Task: estimate the r2SCAN result for a neutral vacant cadmium site in ilmenite-type CdSnO3 (40-atom supercell, referenced to the pure elements).
Answer: defect formation enthalpy ΔHf 6.57 eV

Task: estimate the r2SCAN result for Er3Ni6Al2 (space group No. 229).
Answer: elastic constant C11 173 GPa, elastic constant C12 85.5 GPa and elastic constant C44 76.0 GPa

Q: What does r²SCAN+U give for NaBaCrF6 (space group No. 149)?
A: The ab-plane hole mass is 44 m₀ and the effective mass of holes in the c direction is 33 m₀.

Q: What does r2SCAN give for Y4ScS5 (space group No. 139)?
A: The interband part of Im ε(ω) at a photon energy of 0.5 eV is 9.1, the interband part of Im ε(ω) at a photon energy of 0.75 eV is 3.5, the interband part of Im ε(ω) at a photon energy of 1 eV is 2.6, the interband part of Im ε(ω) at a photon energy of 1.25 eV is 1.8, the interband part of Im ε(ω) at a photon energy of 1.5 eV is 1.5 and the interband part of Im ε(ω) at a photon energy of 2 eV is 1.5.

Q: What does HSE06 give for Na4SnSe4(001) surface (space group No. 114) (7.3 Å thick film)?
A: The calculated direct band gap is 2.648 eV.

Task: estimate the PBEsol result for Zn5Se4Te (space group No. 119) (biaxially strained by +1% in the (100) plane).
Answer: lowest optical-branch frequency at the BZ center (negative for an imaginary mode) 46.05 cm^-1

Task: estimate the r²SCAN+rVV10 result for a free-standing 2D crystal of NaSnBr3 (space group No. 36) (1L nanosheet).
Answer: surface ionization energy 6.48 eV

Task: estimate the r2SCAN result for Pd5Si (space group Cm).
Answer: number of electrons in occupied 4d states per Pd atom 9.3, occupied Pd 4d band center relative to the Fermi level -2.82 eV, number of electrons in occupied 3p states per Si atom 2.5 and occupied Si 3p band center relative to the Fermi level -4.59 eV

Q: What does r2SCAN give for YMg3Ag2 (space group P63/mmc)?
A: The colour parameter L* is 79, the a* coordinate in CIELAB color space is 10, the color parameter b* is -9 and the CIE 1976 a,b chroma is 14.

Task: estimate the r2SCAN result for Ti4IrAg (space group No. 123).
Answer: colour parameter L* 81, a* coordinate in CIELAB color space -3, color parameter b* 0.00 and CIE 1976 a,b chroma 3

Q: What does r²SCAN with spin–orbit coupling give for free carriers (electrons) in Ba4YCuW2O12 (space group No. 123) (remark: The undoped crystal's own electrons and holes change the coefficient by 10 μV/K or more up to 10¹⁹ per cm³ at 300 K, up to 10²⁰ at 600 K and up to 10²⁰ at 900 K, and the second set's often at heavier doping and lower temperature too. Those values hang on the gap, and on giving electrons and holes the same relaxation time. r2SCAN usually makes a gap too narrow. HSE06 gives these bands a gap of 1.37 eV)?
A: The Seebeck coefficient α for a doping density of 1e+18/cm³ at room temperature is -95 μV K⁻¹, the Seebeck coefficient α for a doping density of 1e+19/cm³ at room temperature is -167 μV K⁻¹, the Seebeck coefficient α for a doping density of 1e+20/cm³ at room temperature is -130 μV K⁻¹ and the Seebeck coefficient α for a doping density of 1e+21/cm³ at room temperature is -16 μV K⁻¹.

Task: estimate the r²SCAN with HSE06 band edges result for a nitrogen atom occupying an oxygen lattice site in monoclinic LaTaO4 (atomic position 4e: 0.33, 0.67, 0.95).
Answer: no-phonon line energy for electron trapping by the defect in charge state 0 3.19 eV, average vibrational quantum for electron capture by a centre of charge 0 51 meV and vertical emission energy for radiative electron capture by the 0 state 2.08 eV

Q: What does r²SCAN+rVV10 give for TlAgTe (001) grown on ScAlO3 (110)?
A: The work per unit area to separate the interface into two free surfaces is 0.921 J/m^2, the shortest film–substrate distance is 2.28 angstrom and the interfacial dipole shift is 0.438 eV.

Task: estimate the r2SCAN result for HfMoFe4 (space group No. 216).
Answer: mean Hf Bader volume 13.3 Å3, mean Mo Bader volume 17.6 Å3 and mean Fe Bader volume 13.0 Å3

Task: estimate the a dielectric-dependent hybrid with spin–orbit coupling result for a BaxPb1−xSnO3 (x = 0.5)/PbZrO3 heterostructure, (001) orientation, at the in-plane lattice constant of PbZrO3.
Answer: valence band step from the second layer to the first layer -0.916 eV, calculated Eg(first layer) 2.950 eV and calculated Eg(second layer) 3.495 eV

Q: What does r²SCAN+rVV10 give for Na2ZnBr4 (space group Pnma) (at 300 K)?
A: The cutoff frequency for 50% of the phonon heat transport is 24 cm^-1 and the cutoff frequency for 90% of the phonon heat transport is 65 cm^-1.